DFT results

We ran r2SCAN, harmonic on tetragonal Be2SbI [I-42d, tetragonal] and found that its ratio of the frequencies just above and just below the lowest phonon gap in r2SCAN (1 for a gapless spectrum) is 1.3, its zero-point energy (ZPE) calculated with r2SCAN is 45.2 meV atom⁻¹ and its vibrational contribution to the entropy at 298 K using the r²SCAN functional is 121.6 J/(mol K).

We ran r2SCAN, harmonic on wolframite InTaO4 [P2/c, monoclinic] and found that its ratio of the frequencies just above and just below the lowest phonon gap in r2SCAN (1 for a gapless spectrum) is 1, its zero-point energy (ZPE) calculated with r2SCAN is 68.1 meV atom⁻¹ and its vibrational contribution to the entropy at 298 K using the r²SCAN functional is 116.4 J/(mol K).

We ran r2SCAN, harmonic on rhombohedral Sr2O(CN2) [R-3m, rhombohedral] and found that its ratio of the frequencies just above and just below the lowest phonon gap in r2SCAN (1 for a gapless spectrum) is 1.56, its zero-point energy (ZPE) calculated with r2SCAN is 77.9 meV atom⁻¹ and its vibrational contribution to the entropy at 298 K using the r²SCAN functional is 141.6 J/(mol K).

When CaNi5 [P6/mmm] is calculated with r2SCAN, harmonic, the ratio of the frequencies just above and just below the lowest phonon gap in r2SCAN (1 for a gapless spectrum) is 1, the zero-point energy (ZPE) calculated with r2SCAN is 34.3 meV atom⁻¹ and the vibrational contribution to the entropy at 298 K using the r²SCAN functional is 183.6 J/(mol K).

We ran r2SCAN, harmonic on hexagonal Ti4GaN2 [P6_3/mmc, hexagonal] and found that its ratio of the frequencies just above and just below the lowest phonon gap in r2SCAN (1 for a gapless spectrum) is 1.39, its zero-point energy (ZPE) calculated with r2SCAN is 60.7 meV atom⁻¹ and its vibrational contribution to the entropy at 298 K using the r²SCAN functional is 138.6 J/(mol K).

When tetragonal Ta3Tc [P4/mmm, tetragonal] (element: Tc) is calculated with r2SCAN, harmonic, the ratio of the frequencies just above and just below the lowest phonon gap in r2SCAN (1 for a gapless spectrum) is 1, the zero-point energy (ZPE) calculated with r2SCAN is 29.4 meV atom⁻¹, the vibrational contribution to the entropy at 298 K using the r²SCAN functional is 134.4 J/(mol K), the technetium phonon band centre ω_av (r2SCAN) is 201 cm-1, the Tc-sublattice mean force constant at the r2SCAN level is 240 N/m and the 1D u_rms(Tc) at 0 K (r2SCAN) is 0.0304 angstrom.

We ran r2SCAN, harmonic on cubic ScZrFe4 [F-43m, cubic] and found that its ratio of the frequencies just above and just below the lowest phonon gap in r2SCAN (1 for a gapless spectrum) is 1, its zero-point energy (ZPE) calculated with r2SCAN is 38.4 meV atom⁻¹ and its vibrational contribution to the entropy at 298 K using the r²SCAN functional is 162.6 J/(mol K).

When monoclinic MgAl6O10 [Cm, monoclinic] is calculated with r2SCAN, harmonic, the ratio of the frequencies just above and just below the lowest phonon gap in r2SCAN (1 for a gapless spectrum) is 1, the zero-point energy (ZPE) calculated with r2SCAN is 90.7 meV atom⁻¹ and the vibrational contribution to the entropy at 298 K using the r²SCAN functional is 189 J/(mol K).